At the r²SCAN+rVV10 level, Rb3NiO2 (space group P42/mnm) shows an energy above the convex hull of 0.0 meV/atom, a cohesive energy Ec of 3.33 eV per atom and a theoretical density of 4.11 g/cm^3.
According to r2SCAN, tetragonal YScCu2O2Se2 (space group P4mm, #99) has a lattice parameter a of 3.777 angstrom, a length of lattice vector c of 8.739 angstrom, a theoretical density of 6.005 g/cm^3 and a mean NN distance of 2.311 angstrom.
At the r2SCAN level, C11b TaNi2 shows a ħΩ_p of 4.3 eV, a Fermi-surface rms of the electron group velocity of 0.48 ×10⁶ m/s, a density of states at the Fermi level for both spins of 0.39 per eV per atom, an EPC constant λ of 0.31, an electron-phonon coupling parameter for transport of 0.30 and a phonon energy at which the cumulative transport electron-phonon coupling reaches half its total of 18 meV.
At the r²SCAN+rVV10 level, trigonal Zr2Te3Se (space group P-3m1, #164) shows a DOS at EF with SOC of 0.17 per eV per atom.
According to r²SCAN+rVV10, monoclinic Na2Zn2(C2O4)3·2H2O (space group P2_1/c, #14) has a valence-band hole effective mass at an angle of 10° to the reciprocal axis a* of 7.8 m₀, a mh* (10° from c) of 32 m₀ and a mh* along b of 36 m₀.
According to r²SCAN+rVV10, CeSb (space group Fm-3m) has a 5d-projected electron count per Ce site in the occupied bands of 1.9, an occupied Ce 4f band centre relative to EF of -0.16 eV, a 5s-projected electron count per Sb site in the occupied bands of 1.5, an occupied Sb 5s band centre relative to EF of -8.57 eV and a 5p-projected electron count per Sb site in the occupied bands of 3.7.
At the r²SCAN+rVV10 with HSE06 band edges level, an antimony-on-selenium substitution (SbSe) in hexagonal Rb2Se2 (space group P-62m, #189) (site 4h at 1/3 2/3 0.2, in the growth that favours it most) shows a charge-state +1 formation energy (EF at the VB maximum) of 1.94 eV and a charge-state 0 formation energy (EF at the VB maximum) of 2.62 eV.
At the r²SCAN+U level, tetragonal Ba2UPuO6 (space group I4/m, #87) shows a theoretical smallest valence-to-conduction band separation at the same k-point of 1.58 eV and a theoretical band gap with SOC of 1.15 eV.
At the r2SCAN level, Gd3Mg2Sb3O14 (space group R-3m) shows a 5p-projected electron count per Sb site in the occupied bands of 1.1, a centroid of the occupied Sb 5p PDOS (E_VBM = 0) of -4.68 eV, a 2p-projected electron count per O site in the occupied bands of 5.1 and a centroid of the occupied O 2p PDOS (E_VBM = 0) of -2.18 eV.
According to r2SCAN, the (001) surface of TlCu2Se2S (space group Cmc21) has a surface energy of 0.42 J/m².
According to r2SCAN, orthorhombic GaCrS3 (space group Pnma, #62) has a compression modulus of 43 GPa.
According to r2SCAN, KZn4(PO4)3 (space group Pccn) has an electric field gradient (EFG) Vzz at potassium nuclei of -0.91 ×10²¹ V/m², a η of the EFG at K of 0.19, an absolute value of the nuclear quadrupole coupling constant of potassium of 1.32 MHz and a highest NQR transition frequency for K of 0.665 MHz.